Computed values

formula; space group; theory; result; observed
Na2CdSe2; Ibam; r2SCAN+rVV10; "volumetric mass density 4.10 g/cm^3; E_compound − E_competing phases 38 meV/atom; cohesive energy 2.83 eV atom⁻¹"; -
tetragonal AuNO3; I-42m; r2SCAN+rVV10; "volumetric mass density 5.80 g/cm^3; E_compound − E_competing phases 131 meV/atom; cohesive energy 3.50 eV atom⁻¹"; -
trigonal Co2Ir7C; P-3m1; r2SCAN meta-GGA; "volumetric mass density 19.46 g/cm^3; E_compound − E_competing phases 119 meV/atom; cohesive energy 6.57 eV atom⁻¹; total density of states (TDOS) at E_F 0.85 per eV per atom"; -
orthorhombic ThOs2B2; Fddd; r2SCAN meta-GGA; "volumetric mass density 13.89 g/cm^3; E_compound − E_competing phases -100 meV/atom; cohesive energy 7.49 eV atom⁻¹; total density of states (TDOS) at E_F 0.27 per eV per atom"; -
K2TlFe3O6; C2/m; r2SCAN meta-GGA; "volumetric mass density 5.89 g/cm^3; cohesive energy 4.34 eV atom⁻¹"; -
triclinic RbGeTaS5; P-1; r2SCAN+rVV10; "volumetric mass density 4.19 g/cm^3; E_compound − E_competing phases -19 meV/atom; cohesive energy 4.58 eV atom⁻¹"; RbGeTaS5 (triclinic): density 4.149 g/cm³ (calculated from X-ray cell)
L10 PtZn; P4/mmm; r2SCAN meta-GGA; "volumetric mass density 15.29 g/cm^3; cohesive energy 4.21 eV atom⁻¹; total density of states (TDOS) at E_F 0.21 per eV per atom"; -
orthorhombic Rb3Cu2Sn2Cl13; Pmm2; r2SCAN+rVV10; "volumetric mass density 3.45 g/cm^3; E_compound − E_competing phases 30 meV/atom; cohesive energy 3.22 eV atom⁻¹"; -
tetragonal Sr2FeO3F; P4/nmm; r2SCAN+U; "volumetric mass density 5.04 g/cm^3; E_compound − E_competing phases 3 meV/atom"; -
hexagonal CeZnSi; P63/mmc; r2SCAN meta-GGA; "volumetric mass density 6.00 g/cm^3; cohesive energy 4.04 eV atom⁻¹; total density of states (TDOS) at E_F 0.90 per eV per atom"; -
tetragonal CsLiWS4; I-4; r2SCAN+rVV10; "volumetric mass density 3.83 g/cm^3; E_compound − E_competing phases 32 meV/atom; cohesive energy 4.40 eV atom⁻¹"; -
orthorhombic cesium metagermanate; Cmce; r2SCAN+rVV10; "volumetric mass density 5.08 g/cm^3; E_compound − E_competing phases 10 meV/atom; cohesive energy 4.30 eV atom⁻¹"; -